Calculated properties

the Rh-Bi compound RhBi4 [P4/nbm] was studied in r2SCAN+rVV10, where its elastic constant C11 equals 131 GPa, its elastic constant C12 equals 50.6 GPa, its elastic constant C13 equals 51.2 GPa, its elastic constant C33 equals 74.1 GPa, its elastic constant C44 equals 6.4 GPa and its elastic constant C66 equals 34.1 GPa.
Within HSE06, BaRh3Ge2 (barium rhodium germanide) [P6/mmm] is found to have a calculated band gap of 0.0 eV.
Within r²SCAN, ordered Hf0.25Zr0.5Ti0.25N [P2/m] is found to have an interband imaginary permittivity ε″ at 3 eV of 1.4 and an interband imaginary permittivity ε″ at 5 eV of 4.9.
A Te-on-Si antisite defect in Ag2CdSiTe4 [I-42m] was studied in r2SCAN+rVV10 with HSE06 band edges, where its (0/+) charge transition level above the VBM equals 0.15 eV, its (0/+) charge transition level below the CBM equals 0.96 eV, its (-/0) charge transition level above the VBM equals 1.00 eV and its (-/0) charge transition level below the CBM equals 0.11 eV.
Within r2SCAN+rVV10, Si5O(PO4)6 [R-3] is found to have a volumetric mass density of 2.82 g/cc, a formation energy ΔEcp relative to the most competing phases of -4 meV/atom and a cohesive energy of 5.88 eV per atom.
ZnSnF4 [C2/c] was studied in r²SCAN, where its Zn 3d electron count per atom (filled states) equals 10, its barycentre of the filled part of the Zn 3d band referenced to the valence band edge Ev equals -4.15 eV, its Sn 5s electron count per atom (filled states) equals 1.8, its barycentre of the filled part of the Sn 5s band referenced to the valence band edge Ev equals -3.29 eV, its Sn 5p electron count per atom (filled states) equals 0.7 and its barycentre of the filled part of the Sn 5p band referenced to the valence band edge Ev equals -3.81 eV.
CoPaF6 (cobalt protactinium fluoride) [R-3] was studied in r2SCAN+U, where its convex hull distance ΔE_hull equals 77 meV/atom, its volumetric mass density equals 5.18 g/cc and its formation energy per atom including spin-orbit coupling equals -3.436 eV per atom.
Within r2SCAN + SOC, hole carriers in BiCdSe2I [C2/m] (remark: The undoped crystal's own electrons and holes change the coefficient by 10 μV/K or more up to 10¹⁸ per cm³ at 900 K, and the second set's often at heavier doping and lower temperature too. Those values hang on the gap, and on giving electrons and holes the same relaxation time. r2SCAN usually makes a gap too narrow. HSE06 gives these bands a gap of 1.58 eV) is found to have a thermoelectric power at 300 K and a carrier density of 1e+18 cm⁻³ of 565 μV K⁻¹, a thermoelectric power at 300 K and a carrier density of 1e+19 cm⁻³ of 374 μV K⁻¹, a thermoelectric power at 300 K and a carrier density of 1e+20 cm⁻³ of 222 μV K⁻¹ and a thermoelectric power at 300 K and a carrier density of 1e+21 cm⁻³ of 105 μV K⁻¹.
Within r2SCAN+rVV10, C7H5LaO7S [P-1] is found to have an enthalpy of formation of -1.0 eV per atom.
Within r2SCAN+rVV10, BaCuScTe3 (barium copper scandium telluride) [Cmcm] is found to have a bulk modulus K of 45 GPa.
the Ru-Cu-Ga compound RuCuGa2 [P4/mmm] was studied in PBEsol, where its minimum optical phonon frequency ω_min at the Γ point (imaginary modes negative) equals 72.48 1/cm.
Within r²SCAN, Ba4Pd2Au [I-42d] is found to have a modulus of rigidity of 10.4 GPa, an E-modulus of 27.4 GPa, a negative ratio of transverse to axial strain of 0.33, a volumetric mass density of 6.57 g/cc, a bulk modulus B of 26.1 GPa and a Ranganathan–Ostoja-Starzewski anisotropy index of 0.91.